Calculated properties

Compound	Space group	Method	Result
MgCdPb4S2Se4	Cm	rSCAN	unit cell volume 661.5 Å³; number of formula units Z 2
Mo2S3Te	Imm2	PET-MAD-S 1.6+D3(BJ) (machine-learned potential)	volume of the conventional unit cell 478.7 Å³; number of formula units Z 4
Bi8Te9	R-3m	DFT-LDA	unit cell volume (hexagonal axes) 1694 Å³; number of formula units Z 3
ZnS	P63/mmc	GGA-PBEsol	cell volume (Z = 2) 63.88 Å³
Ba2MgAu6Al	R-3m	r²SCAN	cell volume (hexagonal axes, 30 atoms) 753.5 Å³
CaCu2Sn2	C2/m	PET-MAD-S 1.6 (machine-learned potential)	volume of the unit cell 211.2 Å³; number of atoms in the cell 10
Ta3Pt	Pm-3n	DFT-LDA	conventional cell volume (Z = 2) 132.3 Å³
NiAgCo2	P4/mmm	GGA-PBE	volume of the unit cell (4 atoms) 50.53 Å³; volume per atom 12.63 Å³
perovskite LaRhO3	-	r²SCAN	volume of the unit cell (20 atoms) 252.2 Å³
Fe2Pt3Ni3	Pmmm	MACE-MPA-0 (machine-learned potential)	conventional cell volume (8 atoms) 105.5 Å³
AgAuS	C2/m	r²SCAN+rVV10	unit cell volume 954.7 Å³; number of atoms in the cell 48
CsScPo2	P63/mmc	r²SCAN+rVV10	unit cell volume (Z = 2) 303.5 Å³
Li2TlHgF8	I-4m2	r²SCAN	unit cell volume 318.0 Å³; number of atoms in the cell 24
Rb2PtTe2	Immm	r²SCAN	cell volume 354.0 Å³; number of formula units Z 2
siderite (FeCO3)	R-3c	AM05	unit cell volume (hexagonal axes, 30 atoms) 284.1 Å³
2H delafossite AgAlO2	-	OFR2	volume of the unit cell (Z = 2) 87.69 Å³